## CaAlSnGe2 (Cm, no. 8)
HSE06 results
unit cell volume (10 atoms): 241.6 Å³

## HfTaSi (P4/nmm)
GGA-PBEsol results
volume of the unit cell (Z = 2): 104.4 Å³
volume per atom: 17.40 Å³

## germanium diselenide (I-42d, no. 122)
GGA-PBE results
volume of the conventional unit cell: 352.3 Å³
number of formula units Z: 4

## tungsten trioxide (P21/c, no. 14)
r²SCAN+U results
cell volume (Z = 4): 211.8 Å³

## MgTi2C (R-3m)
r²SCAN results
unit-cell volume (hexagonal axes): 184.2 Å³
number of atoms in the cell: 12

## Sn4Zr4CN (C2/m, no. 12)
r²SCAN results
unit cell volume: 387.9 Å³
number of atoms in the cell: 20

## 2H-molybdenum diselenide
BEEF-vdW results
volume of the conventional unit cell: 135.0 Å³
number of formula units Z: 2

## Ag2HgSi (F-43m, no. 216)
GGA-PBEsol results
unit cell volume: 285.5 Å³
number of atoms in the cell: 16